Simulation summary

crystal; space group; system; theory; N2 adsorption energy ΔE_ads in the molecular state from r2SCAN [eV]
hcp Y; P63/mmc; (0001) surface; r2SCAN meta-GGA; -2.85